Q: What does r2SCAN give for cesium tetrabromopalladate(II) [I4/mmm, tetragonal]?
A: The density is 3.81 g/cm³, the energy above competing phases is -25 meV/atom and the cohesive energy is 2.93 eV/atom.

Q: What does r²SCAN+rVV10 give for TlEuI3 [Cmcm]?
A: The volume is 41 Å³/atom.

Task: estimate the r²SCAN+U result for ordered Na₀.₇₅Li₁.₂₅FeO₃ [C2/m, monoclinic].
Answer: density 3.83 g/cm³ and energy above competing phases 1 meV/atom

Q: What does r²SCAN+U give for V₂Si₃O₁₁ [R3m, rhombohedral]?
A: The volume is 18 Å³/atom.